First-principles data

Crystal & Symmetry & Method & Result & measured \\
\hline
EuIrSi₂ & Cmcm & r²SCAN & density 8.82 g/cm³; energy above competing phases 9 meV/atom; cohesive energy 5.53 eV/atom; states at Fermi level 0.73 per eV per atom & - \\
Fe₃Rh & Pm3̄m & r²SCAN & density 8.95 g/cm³; energy above competing phases 6 meV/atom; cohesive energy 5.02 eV/atom; states at Fermi level 0.33 per eV per atom & - \\
Er₂CuCl₇ & C2 & vdW-DF3-opt2 & density 3.81 g/cm³ & - \\
LaAuAl & P6̄2m & r²SCAN & density 8.41 g/cm³; energy above competing phases -13 meV/atom; cohesive energy 4.46 eV/atom; states at Fermi level 0.41 per eV per atom & - \\
Ni2PdBr6 & C2/m & r²SCAN+rVV10 & density 5.40 g/cm³; energy above competing phases 24 meV/atom; cohesive energy 3.15 eV/atom & - \\
Sr₃CoO₄ & C2/c & r²SCAN+U & density 5.11 g/cm³; energy above competing phases 47 meV/atom & - \\
thallium monochloride & I4₁/amd & r²SCAN+rVV10 & density 6.70 g/cm³; energy above competing phases 21 meV/atom; cohesive energy 3.03 eV/atom & TlCl (Pm-3m): cohesive energy = 508 kJ/mol, or 2.63 eV per atom (heats of formation); TlCl (cubic, Pm-3m): density = 7 g/cm³ (293 K) \\
RbNa₃HF₃ & Pm3̄m & r²SCAN & density 2.68 g/cm³; energy above competing phases 157 meV/atom; cohesive energy 3.24 eV/atom & - \\
Ba2HfTiSe6 & P3m1 & HSEsol & density 6.14 g/cm³; energy above competing phases 37 meV/atom & - \\
Ca3(SO4)2(TeO3) & P1 & r²SCAN & density 3.35 g/cm³; cohesive energy 4.91 eV/atom & - \\
Li₂YBi₂ & P3̄m1 & r²SCAN+rVV10 & density 6.47 g/cm³; energy above competing phases 107 meV/atom; cohesive energy 3.23 eV/atom; states at Fermi level 0.39 per eV per atom & - \\
AgAu2Zn & Fm-3m & r²SCAN & density 14.16 g/cm³; energy above competing phases 53 meV/atom; cohesive energy 2.88 eV/atom; states at Fermi level 0.27 per eV per atom & - \\